{"formula": "CsBa₇Ge₃Bi", "sg": "Pm", "xc": "r²SCAN+rVV10", "crystallographic density D_x [g cm⁻³]": 5.22, "decomposition energy (negative if stable) [meV/atom]": 40, "cohesive energy E_c [eV/atom]": 3.28}
{"formula": "MnFe₂Cl₇", "sg": "P1̄", "xc": "r²SCAN+rVV10", "crystallographic density D_x [g cm⁻³]": 3.28, "decomposition energy (negative if stable) [meV/atom]": -7, "cohesive energy E_c [eV/atom]": 3.56}
{"formula": "CsBaCl₃", "sg": "Pnma", "xc": "r²SCAN+rVV10", "crystallographic density D_x [g cm⁻³]": 3.64, "cohesive energy E_c [eV/atom]": 4.11}
{"formula": "L12 FePd3", "sg": "Pm-3m", "xc": "r2SCAN", "crystallographic density D_x [g cm⁻³]": 10.83, "cohesive energy E_c [eV/atom]": 4.40, "density of states at the Fermi energy [per eV per atom]": 0.46}
{"formula": "zinc chromate", "sg": "Cmcm", "xc": "r2SCAN", "crystallographic density D_x [g cm⁻³]": 4.21, "decomposition energy (negative if stable) [meV/atom]": -49, "cohesive energy E_c [eV/atom]": 4.49}
{"formula": "Mn4Fe3ZnC2", "sg": "R-3m", "xc": "r2SCAN", "crystallographic density D_x [g cm⁻³]": 6.62, "decomposition energy (negative if stable) [meV/atom]": 117, "cohesive energy E_c [eV/atom]": 4.31, "density of states at the Fermi energy [per eV per atom]": 0.45}
{"formula": "CdBe₄Te₅", "sg": "I4̄", "xc": "r2SCAN", "crystallographic density D_x [g cm⁻³]": 5.27, "decomposition energy (negative if stable) [meV/atom]": 26, "cohesive energy E_c [eV/atom]": 3.22}
{"formula": "Li₂DyErSe₄", "sg": "R3̄m", "xc": "r²SCAN+rVV10", "crystallographic density D_x [g cm⁻³]": 6.08, "decomposition energy (negative if stable) [meV/atom]": 0}
{"formula": "BaAu2", "sg": "P6/mmm", "xc": "r²SCAN+rVV10", "crystallographic density D_x [g cm⁻³]": 10.66, "cohesive energy E_c [eV/atom]": 4.06, "density of states at the Fermi energy [per eV per atom]": 0.29}
{"formula": "Na2Ca3Si3O10", "sg": "C2/c", "xc": "r2SCAN", "crystallographic density D_x [g cm⁻³]": 2.89, "decomposition energy (negative if stable) [meV/atom]": -11, "cohesive energy E_c [eV/atom]": 5.89}
{"formula": "Cd₇Se₆Cl₂", "sg": "Pm", "xc": "r²SCAN+rVV10", "crystallographic density D_x [g cm⁻³]": 5.10, "decomposition energy (negative if stable) [meV/atom]": 58, "cohesive energy E_c [eV/atom]": 2.68}
{"formula": "MgP₂", "sg": "Pna2₁", "xc": "r2SCAN", "crystallographic density D_x [g cm⁻³]": 2.07, "decomposition energy (negative if stable) [meV/atom]": 63, "cohesive energy E_c [eV/atom]": 3.31}
{"formula": "HfPb9", "sg": "P4/mmm", "xc": "r²SCAN+rVV10", "crystallographic density D_x [g cm⁻³]": 11.68, "decomposition energy (negative if stable) [meV/atom]": 68, "cohesive energy E_c [eV/atom]": 3.42, "density of states at the Fermi energy [per eV per atom]": 0.53}
{"formula": "RaMnO₂", "sg": "Cmcm", "xc": "r²SCAN+rVV10", "crystallographic density D_x [g cm⁻³]": 7.89, "cohesive energy E_c [eV/atom]": 5.06, "density of states at the Fermi energy [per eV per atom]": 0.035}
{"formula": "LiNi₃O₄", "sg": "I4₁32", "xc": "r²SCAN+U", "crystallographic density D_x [g cm⁻³]": 5.83, "decomposition energy (negative if stable) [meV/atom]": 25, "density of states at the Fermi energy [per eV per atom]": 0.19}
{"formula": "CoNiPt₄", "sg": "C2/m", "xc": "r2SCAN", "crystallographic density D_x [g cm⁻³]": 17.68, "decomposition energy (negative if stable) [meV/atom]": 56, "cohesive energy E_c [eV/atom]": 5.43, "density of states at the Fermi energy [per eV per atom]": 0.91}
{"formula": "KNa₂BP₂", "sg": "C2/m", "xc": "r²SCAN+rVV10", "crystallographic density D_x [g cm⁻³]": 1.76, "decomposition energy (negative if stable) [meV/atom]": 20, "cohesive energy E_c [eV/atom]": 3.24}
{"formula": "Cs3GdSe3", "sg": "P63/m", "xc": "r²SCAN+rVV10", "crystallographic density D_x [g cm⁻³]": 3.76, "decomposition energy (negative if stable) [meV/atom]": 311, "cohesive energy E_c [eV/atom]": 3.51}
{"formula": "TaCuZn", "sg": "Imma", "xc": "PBE", "crystallographic density D_x [g cm⁻³]": 11.90, "decomposition energy (negative if stable) [meV/atom]": 67, "cohesive energy E_c [eV/atom]": 4.26, "density of states at the Fermi energy [per eV per atom]": 1.17}
{"formula": "Li₃SrAlO₄", "sg": "P1", "xc": "r²SCAN+rVV10", "crystallographic density D_x [g cm⁻³]": 3.42, "decomposition energy (negative if stable) [meV/atom]": 21, "cohesive energy E_c [eV/atom]": 5.11}
{"formula": "zinc blende beryllium selenide", "case": "+2.4% axial strain in the [110] direction", "xc": "PBEsol", "crystallographic density D_x [g cm⁻³]": 4.274, "avg. NN distance r_NN [Å]": 2.221, "min. Se–1NN distance [Å]": 2.221, "maximum distance from Se to its first-shell neighbors [Å]": 2.241, "average strain perpendicular to the loading direction [%]": -0.518, "measured": "unstrained BeSe (sphalerite, F-43m): density 4.315 g/cm³"}
{"formula": "MgBe₂H₆", "sg": "Ibam", "xc": "r2SCAN", "crystallographic density D_x [g cm⁻³]": 0.93, "decomposition energy (negative if stable) [meV/atom]": 22, "cohesive energy E_c [eV/atom]": 2.72}
{"formula": "Be₂CoO₃", "sg": "Cmc2₁", "xc": "r²SCAN+U", "crystallographic density D_x [g cm⁻³]": 4.20, "decomposition energy (negative if stable) [meV/atom]": 24}
{"formula": "uranium monosilicide", "sg": "Cmcm", "xc": "r2SCAN", "crystallographic density D_x [g cm⁻³]": 11.17, "density of states at the Fermi energy [per eV per atom]": 0.88, "measured": "USi (orthorhombic, Pnma): density 10.4 g/cm³ (theoretical density)"}
{"formula": "LiAl₂SiBr₁₁", "sg": "P1", "xc": "r2SCAN", "crystallographic density D_x [g cm⁻³]": 2.86, "cohesive energy E_c [eV/atom]": 3.08}
{"formula": "Be₃WN₄", "sg": "P6₃mc", "xc": "r2SCAN", "crystallographic density D_x [g cm⁻³]": 6.21, "decomposition energy (negative if stable) [meV/atom]": -11, "cohesive energy E_c [eV/atom]": 5.79}
{"formula": "K2Ti5O8N2", "sg": "C2/m", "xc": "r2SCAN", "crystallographic density D_x [g cm⁻³]": 3.73, "decomposition energy (negative if stable) [meV/atom]": 32, "cohesive energy E_c [eV/atom]": 6.14}
{"formula": "Zr₂CuSb₃", "sg": "P4̄m2", "xc": "r2SCAN", "crystallographic density D_x [g cm⁻³]": 7.63, "decomposition energy (negative if stable) [meV/atom]": 65, "cohesive energy E_c [eV/atom]": 4.35, "density of states at the Fermi energy [per eV per atom]": 0.45}
{"formula": "Ba₂₅Sr₂₄Zn₂₆", "sg": "P2/m", "case": "spin-paired calculation", "xc": "r2SCAN", "crystallographic density D_x [g cm⁻³]": 3.73, "cohesive energy E_c [eV/atom]": 1.88, "density of states at the Fermi energy [per eV per atom]": 1.043}
{"formula": "body-centered cubic silver phosphate", "xc": "PBE", "crystallographic density D_x [g cm⁻³]": 6.10, "decomposition energy (negative if stable) [meV/atom]": 7, "cohesive energy E_c [eV/atom]": 3.98, "measured": "density 6.37 g/cm³"}
{"formula": "magnesium orthosilicate", "sg": "P3̄m1", "xc": "r2SCAN", "crystallographic density D_x [g cm⁻³]": 3.20, "decomposition energy (negative if stable) [meV/atom]": 66, "cohesive energy E_c [eV/atom]": 5.79, "measured": "Mg2SiO4 (forsterite, Pnma): density 3.27 g/cm³ (printed as specific gravity)"}
{"formula": "KNiCoSe3", "sg": "C2221", "xc": "r2SCAN", "crystallographic density D_x [g cm⁻³]": 4.54, "decomposition energy (negative if stable) [meV/atom]": 76, "cohesive energy E_c [eV/atom]": 3.53, "density of states at the Fermi energy [per eV per atom]": 0.33}